Simulation summary

When cubic NbHfSrNaO6 (F-43m, no. 216) is calculated with r2SCAN, the ΔH_f is -3.25 eV atom⁻¹. When tetragonal RaFe2CmO5 (P4/mmm, no. 123) is calculated with r²SCAN+U, the ΔH_f is -2.46 eV atom⁻¹. When HfIr2Cu (P4/mmm) is calculated with r2SCAN, the ΔH_f is -0.64 eV atom⁻¹. We ran r2SCAN on orthorhombic Ag11Ca3 (Immm, no. 71) and found that its ΔH_f is -0.17 eV atom⁻¹.